Simulation summary

* Mo9Ni7P6 (space group P-1): r2SCAN formation energy -0.46 eV/atom
* Fe3Se4V (space group P-4), T/K = 300: r2SCAN median mean free path of heat carriers 86 nm, median speed of heat-carrying phonons 1.7 km s⁻¹, median lifetime of heat-carrying phonons 44 ps
* B2V3 (space group P4/mbm), Be interstitial (Be_i): r2SCAN M_tot(host cell + one Be atom) − M_tot(host cell) 0.00 μB
* K2MnSe2 (space group Ibam): r2SCAN+rVV10 second-order elastic constant C44 6.3 GPa, second-order elastic constant C55 14.1 GPa, second-order elastic constant C66 7.9 GPa
* C4H10Cl4MoO2 (space group Cc): r2SCAN+rVV10 VBM offset between the two spin channels 1.85 eV, opposite-spin conduction band edge above the CBM 0.87 eV
* Ir3Y5 (space group Cc), neutral Ir on the Y site (Ir_Y) (6-fold site), 32-atom host supercell, Y-rich regime: r2SCAN energy of formation 3.02 eV
* Hf2MgRh4Zn (space group R-3m): r2SCAN ε_2 at 3 eV excluding the intraband (Drude) term 12, ε_2 at 5 eV excluding the intraband (Drude) term 13
* BiOSbSr4 (space group Cmcm): HSE06 calculated electronic band gap 1.46 eV
* C15H14FeO4 (space group Cc): r2SCAN+rVV10 shifted to the HSE06 gap n(0) 1.75, ε_∞ 3.05, 589 nm refractive index 1.78, long-wavelength Δn 0.042, Δn(589 nm) 0.061, Abbe's number 34
* ZrTi2H4 (space group Fd-3m): PBEsol+DMFT at 600 K with a fixed double counting, paramagnetic DMFT spectral gap in the paramagnetic state 0.0 eV, DMFT mass enhancement 1/Z 1.17, Sommerfeld constant per formula unit calculated within DMFT 1.2 mJ/(mol K²), maximum instantaneous local moment along a single axis (DMFT) 1.64 μB, maximum persistent local magnetic moment along one axis in the paramagnetic state (DMFT) 0.10 μB
* NiIr4Ga5 (space group P4/mmm): r2SCAN bulk modulus K 229 GPa
* BiHfSn (space group P4/nmm): r2SCAN+rVV10 real relative permittivity (n² − k²) at 633 nm 10, imaginary part of the dielectric function at 633 nm 20
* film of platinum manganese (001) [P4/mmm] on lanthanum copper oxysulfide (001) [P4/nmm]: r2SCAN+rVV10 (remark: this method failed a lab check: work of separation) work of separation per unit area 2.39 J/m2
* film of calcium bromide (100) [Pnnm] on boron arsenide (100) [F-43m]: r2SCAN+rVV10 shortest nearest-neighbour distance across the interface 2.09 Å
* CuLaO2 (space group P6_3/mmc): r2SCAN rms vibrational amplitude of lanthanum in the c direction at 298 K 0.121 Å, rms displacement of La perpendicular to c at 298 K 0.074 Å, rms vibrational amplitude of copper in the c direction at 298 K 0.085 Å, rms displacement of Cu perpendicular to c at 298 K 0.126 Å, rms vibrational amplitude of oxygen in the c direction at 298 K 0.090 Å, rms displacement of O perpendicular to c at 298 K 0.103 Å
* Al7As2Sb5 (space group R3m), +2% [11-20] uniaxial strain: r2SCAN (remark: without LO-TO splitting) maximum zone-center phonon frequency (no LO-TO splitting) 364 cm^-1
* RhSi2SrZn (space group I-4m2): r2SCAN shortest Rh–Si distance 2.47 Å, shortest Zn–Si distance 2.47 Å, shortest Sr–Si distance 3.22 Å
* As2GaKRb2 (space group Ibam): r2SCAN+rVV10 E(VB) − E(VB−1) 0.07 eV
* AuBiZr6 (space group I4/mmm): r2SCAN average Bader charge of Zr 0.51 e, average Bader charge of Au -1.74 e, average Bader charge of Bi -1.32 e
* CaGa2Pt2Ti (space group P-3m1): r2SCAN plasma frequency 4.43 eV, Fermi-surface rms average of v_F 5.12 ×10⁵ m/s, product of resistivity and mean free path 14.2 ×10⁻¹⁶ Ω m², min. plasma freq. 3.82 eV, largest intraband plasma frequency 4.71 eV, resistivity × MFP along the best axis 13.4 ×10⁻¹⁶ Ω m²
* AlGe2Sc (space group I4/mmm): r2SCAN second-order elastic constant C11 153 GPa, second-order elastic constant C12 55.7 GPa, second-order elastic constant C13 61.0 GPa, second-order elastic constant C33 90.3 GPa, second-order elastic constant C44 52.6 GPa, second-order elastic constant C66 68.4 GPa
* Mo(110) on LaAlO3(10−14) (rhombohedral perovskite structure): r2SCAN+rVV10 (remark: this method failed a lab check: a work of adhesion's change between two substrates) interface separation energy 1.89 J/m2, W_ad (capped at 2γ_metal) 1.89 J/m2, equilibrium wetting angle θ_eq 116 degrees
* V3W (space group Fm-3m): r2SCAN net magnetic moment μ 0.00 Bohr magnetons per atom
* In3Li3Ni4PbTiZr3 (space group R3m): HSE06 calculated minimum vertical gap between the valence and conduction bands 0.67 eV, ρ 7.75 g/cc, energy relative to competing phases 42 meV per atom